Calculated properties

Calculations on amorphous cobalt-hafnium (82 at.% Co and 18 at.% Hf) with r²SCAN (remark: a learned potential made the glass; some cells are partly ordered; this method failed its lab check) yield a κ_L(300 K) of 0.64 W/(m·K).
Calculations on amorphous iron-boron-carbon (81 at.% Fe, 10 at.% B and 9 at.% C) with r²SCAN (remark: a learned potential made the glass; this method failed its lab check) yield a κ_L(300 K) of 0.95 W/(m·K).